Computed values

Q: What does HSE06 give for K3TeF (space group Pm-3m)?
A: The theoretical least direct gap is 3.48 eV.

Task: estimate the HSEsol result for In$_8$Ag$_4$Eu (space group C2/m, monoclinic).
Answer: density of states within about 0.4 eV of the Fermi level 0.282 states/eV per atom, spin polarisation near the Fermi level 0.41 % and largest spin moment on one atom 7.013 μB